DFT results

- Ga3AlPAs3 (R3m, #160): GFN1-xTB (tight binding) unit cell volume (hexagonal axes) 552.0 Å³, number of formula units Z 3
- Al2PAs (R-3m, #166): DFT (r2SCAN) unit cell volume (hexagonal axes) 538.1 Å³, number of atoms in the cell 24